| Formula | Symmetry | System | Method | Result |
|---|---|---|---|---|
| orthorhombic LiSb<sub>3</sub>O<sub>4</sub>Cl<sub>2</sub> | Amm2, #38 | +2% (100) biaxial strain | DFT-r2SCAN | lowest q = 0 optical phonon frequency ν<sub>opt</sub> (minus sign if imaginary) 66.75 cm-1 |
| Mg2Co3Ga | R-3m | -1% biaxial strain in the (0001) plane | DFT-r2SCAN | lowest q = 0 optical phonon frequency ν<sub>opt</sub> (minus sign if imaginary) 146.7 cm-1 |
| cubic MgMoRuIr | F-43m, #216 | - | DFT-PBEsol | lowest q = 0 optical phonon frequency ν<sub>opt</sub> (minus sign if imaginary) 138.2 cm-1 |
| trigonal MgCd<sub>2</sub>S<sub>3</sub> | P3m1, #156 | (0001) in-plane biaxial strain of -3%, no out-of-plane cell relaxation | DFT-PBEsol | lowest q = 0 optical phonon frequency ν<sub>opt</sub> (minus sign if imaginary) 23.69 cm-1; ε<sub>∞</sub> (isotropic average) 5.437; isotropically averaged refractive index n(λ → ∞) 2.332; Δn (n<sub>e</sub> − n<sub>o</sub>) 0.014 |
| cubic Cs<sub>2</sub>HgSe | Fm-3m, #225 | - | SevenNet-0 (machine-learned potential) | lowest q = 0 optical phonon frequency ν<sub>opt</sub> (minus sign if imaginary) 33.84 cm-1 |
| SnFBr | C2/m | at 4 GPa | r²SCAN+rVV10 | lowest q = 0 optical phonon frequency ν<sub>opt</sub> (minus sign if imaginary) -50.66 cm-1 |
| tetragonal TaRu<sub>5</sub>Si<sub>4</sub> | P4/mmm, #123 | pressure: 2 GPa | PET-MAD-S 1.6 (machine-learned potential) | lowest q = 0 optical phonon frequency ν<sub>opt</sub> (minus sign if imaginary) 57.67 cm-1 |
| ZrGeO4 | I41/a | -0.8% biaxial strain in the (100) plane | DFT-HSE06 | lowest q = 0 optical phonon frequency ν<sub>opt</sub> (minus sign if imaginary) 171.9 cm-1 |
| Ag2CuAl3 | Cmmm | on the lattice of Ru2CuAl3 | PET-OMat-S (machine-learned potential) | lowest q = 0 optical phonon frequency ν<sub>opt</sub> (minus sign if imaginary) 63.60 cm-1 |
| RuPb2 | I4/mcm | at 6 GPa | PET-MAD-S 1.6 (machine-learned potential) | lowest q = 0 optical phonon frequency ν<sub>opt</sub> (minus sign if imaginary) 64.58 cm-1 |
| In3Al2P3As2 | Imm2 | +2% biaxial strain in the (001) plane | DFT-r2SCAN | lowest q = 0 optical phonon frequency ν<sub>opt</sub> (minus sign if imaginary) 50.63 cm-1 |
| tetragonal CuIn<sub>3</sub>P<sub>2</sub>Se<sub>2</sub> | P-4m2, #115 | - | DFT-r2SCAN | lowest q = 0 optical phonon frequency ν<sub>opt</sub> (minus sign if imaginary) 48.07 cm-1; mean phonon thermal conductivity κ<sub>ph</sub> at a temperature of 300 K 9.915 W m⁻¹ K⁻¹; in-plane (⊥ c) lattice thermal conductivity at 300 K 11.14 W m⁻¹ K⁻¹; lattice thermal conductivity parallel to c (300 K) 7.465 W m⁻¹ K⁻¹; average κ<sub>L</sub> at 300 K (isotopically pure) 9.970 W m⁻¹ K⁻¹ |
| rhombohedral Ga<sub>5</sub>Al<sub>2</sub>P<sub>4</sub>Sb<sub>3</sub> | R3m, #160 | - | PET-OMAD-S (machine-learned potential) | lowest q = 0 optical phonon frequency ν<sub>opt</sub> (minus sign if imaginary) 30.22 cm-1 |
| hexagonal NbCuSn | P6<sub>3</sub>/mmc, #194 | - | PET-OMAD-S (machine-learned potential) | lowest q = 0 optical phonon frequency ν<sub>opt</sub> (minus sign if imaginary) 51.21 cm-1 |
| monoclinic Ag<sub>3</sub>AsSSe<sub>3</sub> | Cm, #8 | - | PET-OMat-S (machine-learned potential) | lowest q = 0 optical phonon frequency ν<sub>opt</sub> (minus sign if imaginary) 28.88 cm-1 |
| cubic Ir<sub>3</sub>In | Pm-3m, #221 | - | DFT-PBEsol | lowest q = 0 optical phonon frequency ν<sub>opt</sub> (minus sign if imaginary) 99.09 cm-1 |